When Ag2SiAs2 (I-42d) is calculated with r2SCAN, the bulk modulus is 78 GPa.
When HgCdO2 (C2/m) is calculated with r2SCAN+rVV10, the bulk modulus is 69 GPa.
When INd3S8Si2 (C2/c) is calculated with r2SCAN, the bulk modulus is 53 GPa.
When α-thulium pyrosilicate is calculated with r2SCAN, the bulk modulus is 138 GPa.
When the V-Co-Al compound V6CoAl (Pm-3) is calculated with r2SCAN, the bulk modulus is 199 GPa.
We ran r2SCAN on delafossite platinum cobalt oxide and found that its bulk modulus is 264 GPa.
When NbRuMo2 (P4/mmm) is calculated with PBEsol, the bulk modulus is 265 GPa.
When Y2Ni3RuGe4 (P-4m2) is calculated with r2SCAN, the bulk modulus is 142 GPa.
We ran r2SCAN on the V-Ga-Al compound VGaAl2 (I-4m2) and found that its bulk modulus is 133 GPa.
When ordered InP0.6Sb0.4 (Imm2) is calculated with PET-MAD-S 1.6 (machine-learned potential), the bulk modulus is 54 GPa.
When SrSn2P2 (R-3m) is calculated with r2SCAN+rVV10, the bulk modulus is 51 GPa.
When AsInS3Se (P1) (cell parameters taken from InPS3Se) is calculated with HSE06, the bulk modulus is 22 GPa.
We ran r2SCAN on Ba2CaRuO6 (barium calcium ruthenium oxide) (I4/m) (remark: not the ground state; doubtful) and found that its bulk modulus is 122 GPa.
We ran r2SCAN on the Ba-Mg-In compound Ba3Mg2In (Cmmm) and found that its bulk modulus is 19 GPa.
We ran r2SCAN on ScHfZn (I4mm) and found that its bulk modulus is 91 GPa.
We ran r2SCAN on Ag2S2SeTe (Cc) and found that its bulk modulus is 28 GPa.
We ran MACE-MPA-0 (machine-learned potential) on Cu2ZnSiS2Se2 (Fmm2) and found that its bulk modulus is 68 GPa.
We ran r2SCAN+rVV10 on Pd4SnSb12 (palladium tin antimonide) (Im-3) and found that its bulk modulus is 82 GPa.
We ran r2SCAN on the Au-Ga compound Au8Ga (Immm) and found that its bulk modulus is 146 GPa.
When N2O5Zr4 (I4cm) is calculated with r2SCAN, the bulk modulus is 228 GPa.
When CaPbTi2O6 (calcium lead titanium oxide) (Pmm2) is calculated with MACE-MPA-0 (machine-learned potential), the bulk modulus is 78 GPa.
When the Sc-Fe-Co compound Sc2Fe3Co (R-3m) is calculated with r2SCAN, the bulk modulus is 127 GPa.
We ran r2SCAN on ScZrP2 (scandium zirconium phosphide) (P4/mmm) and found that its bulk modulus is 123 GPa.
We ran r2SCAN on Sr4Mg3Ag2 (C2/m) and found that its bulk modulus is 22 GPa.